Computed values

## monoclinic Rb2PuO3 (space group C2/m)
r²SCAN results
Pu magnetic moment: 3.63 Bohr magnetons

## CuNpF6 (space group P-1)
r²SCAN results
Cu magnetic moment: -0.77 Bohr magnetons
Np magnetic moment: 2.51 Bohr magnetons

## cubic CsMg4Mn6O15 (space group Im-3m)
r²SCAN+U results
Mn magnetic moment: 3.09 Bohr magnetons

## hexagonal Y3Sc2Sn3 (space group P6_3/mcm)
r²SCAN results
Y magnetic moment: 0.05 Bohr magnetons
Sc magnetic moment: 0.15 Bohr magnetons

## orthorhombic Y5NiIn2 (space group Pbam)
r²SCAN results
Ni magnetic moment: -0.11 Bohr magnetons

## tetragonal Rb3Cu2F6 (space group I4/mmm)
r²SCAN+U results
Cu magnetic moment: 0.42 Bohr magnetons

## hexagonal Cm(BF4)3 (space group P6_3/m)
r²SCAN results
Cm magnetic moment: 6.53 Bohr magnetons

## Li3Pu2TiS6 (space group C2/m)
r²SCAN results
Pu magnetic moment: 4.70 Bohr magnetons
Ti magnetic moment: 0.80 Bohr magnetons

## monoclinic Ca6Ga2O (space group P2_1/c)
r²SCAN results
Ga magnetic moment: 0.19 Bohr magnetons

## Ni2PdSe4 (space group Fd-3m)
r²SCAN results
Ni magnetic moment: 0.27 Bohr magnetons
Pd magnetic moment: -0.06 Bohr magnetons

## tetragonal Cs3MoF6 (space group I4/mmm)
r²SCAN+U results
Mo magnetic moment: 1.72 Bohr magnetons

## monoclinic ScZrCu (space group C2/m)
r²SCAN results
Sc magnetic moment: 0.14 Bohr magnetons
Zr magnetic moment: 0.13 Bohr magnetons

## CrMnFeGe (space group F-43m)
r²SCAN results
Cr magnetic moment: -2.82 Bohr magnetons
Mn magnetic moment: 3.39 Bohr magnetons
Fe magnetic moment: 0.65 Bohr magnetons
Ge magnetic moment: 0.04 Bohr magnetons

## tetragonal V4Ru4Pt5 (space group I4/m)
r²SCAN results
V magnetic moment: 1.02 Bohr magnetons
Ru magnetic moment: -0.40 Bohr magnetons

## rhombohedral UOSeI (space group R3m)
r²SCAN+rVV10 results
U magnetic moment: 1.00 Bohr magnetons
O magnetic moment: -0.06 Bohr magnetons
Se magnetic moment: -0.13 Bohr magnetons

## monoclinic K2PaNpSe4 (space group P2/m)
r²SCAN+rVV10 results
Pa magnetic moment: 1.30 Bohr magnetons
Np magnetic moment: 3.81 Bohr magnetons

## chenite Pb4Cu(SO4)2(OH)6
r²SCAN results
Cu magnetic moment: 0.70 Bohr magnetons

## triclinic Bi2MgCrO6 (space group P-1)
r²SCAN+U results
Cr magnetic moment: 1.74 Bohr magnetons

## rhombohedral CrV3Se6 (space group R3)
r²SCAN results
Cr magnetic moment: 3.03 Bohr magnetons

## G-phase Ti6Co7Al16
r²SCAN results
Ti magnetic moment: 0.31 Bohr magnetons

## monoclinic V2Pd8Pt (space group C2/m)
r²SCAN results
V magnetic moment: 1.51 Bohr magnetons
Pt magnetic moment: -0.09 Bohr magnetons

## tetragonal FeCoNi2 (space group I4/mmm)
r²SCAN results
Fe magnetic moment: 3.01 Bohr magnetons
Co magnetic moment: 1.88 Bohr magnetons
Ni magnetic moment: 0.74 Bohr magnetons

## rhombohedral BiMnSe2 (space group R-3m)
r²SCAN+rVV10 results
Bi magnetic moment: 0.04 Bohr magnetons
Mn magnetic moment: 3.85 Bohr magnetons
Se magnetic moment: -0.08 Bohr magnetons

## CsMnZrSe3 (space group Cmcm)
r²SCAN+rVV10 results
Mn magnetic moment: 3.91 Bohr magnetons
Zr magnetic moment: -0.31 Bohr magnetons